First-principles data

crystal; symmetry; functional; result
CoGaGe; P4/nmm, No. 129; DFT (PBEsol); conventional cell volume (6 atoms) 83.83 Å³
GaBAs2; P-4m2; PBE+D4; "conventional cell volume 71.29 Å³; number of atoms in the cell 4; volume per atom 17.82 Å³"
AlBiS2; C2/c, No. 15; optB88-vdW; conventional cell volume (16 atoms) 363.3 Å³
K4NaAuP2; P63/mmc, No. 194; r²SCAN+rVV10; conventional cell volume (16 atoms) 483.5 Å³
B6As2P; Fddd, No. 70; r²SCAN+rVV10; "conventional cell volume (144 atoms) 1765 Å³; volume per atom 12.26 Å³"
ScF3 (scandium fluoride); Pm-3m, No. 221; r2SCAN meta-GGA; "conventional cell volume 65.48 Å³; number of formula units Z 1; volume per atom 16.37 Å³"
RhBO3; R-3c, No. 167; r²SCAN+rVV10; "conventional cell volume (hexagonal axes, Z = 6) 267.9 Å³; volume per atom 8.930 Å³"
LaAgGa2Al; I-4m2, No. 119; optPBE-vdW; "conventional cell volume 210.0 Å³; number of formula units Z 2"
Zr5C4O; Immm, No. 71; OFR2; "conventional cell volume (Z = 2) 255.4 Å³; volume per atom 12.77 Å³"
La5Si2O12; C2/m, No. 12; DFT (PBEsol); "conventional cell volume 534.9 Å³; number of formula units Z 2"
Sr2IrO4 (distrontium iridium tetroxide); I4/mmm, No. 139; r2SCAN meta-GGA; "conventional cell volume 193.8 Å³; number of formula units Z 2"
σ-Ta2Al; P42/mnm; r²SCAN-L; "conventional cell volume (Z = 10) 510.9 Å³; volume per atom 17.03 Å³"
Na2RuONCl5; Pmn21, No. 31; r²SCAN+rVV10; "conventional cell volume (20 atoms) 432.2 Å³; volume per atom 21.61 Å³"
Li3LuAt6; C2/m; r²SCAN+rVV10; "conventional cell volume 702.4 Å³; number of atoms in the cell 20"
Ni2VSe4; C2/m, No. 12; r2SCAN meta-GGA; conventional cell volume (Z = 2) 251.6 Å³
SrMgIn11; C2/m; r2SCAN meta-GGA; conventional cell volume (Z = 2) 708.2 Å³
CuCd(SeO3)2; P21/c, No. 14; optB88-vdW; conventional cell volume (Z = 4) 576.0 Å³
YbSbO4; P2/c, No. 13; r2SCAN meta-GGA; conventional cell volume (12 atoms) 149.8 Å³
FeF3 (iron(III) fluoride); P42/mnm, No. 136; r²SCAN+U; "conventional cell volume 204.5 Å³; number of atoms in the cell 16"
orthorhombic perovskite barium titanate; -; SCAN; "conventional cell volume 130.3 Å³; number of formula units Z 2"
Cs2LiBiCl6; P4/mmm; DFT (PBEsol); conventional cell volume (10 atoms) 308.4 Å³
NaFeVS3; P21/m, No. 11; r2SCAN meta-GGA; conventional cell volume (12 atoms) 235.2 Å³
CsNaCrCl6; P312, No. 149; HSE06 hybrid DFT; conventional cell volume (9 atoms) 306.0 Å³
VGa12Al6; R-3, No. 148; r2SCAN meta-GGA; "conventional cell volume (hexagonal axes) 1007 Å³; number of atoms in the cell 57; volume per atom 17.67 Å³"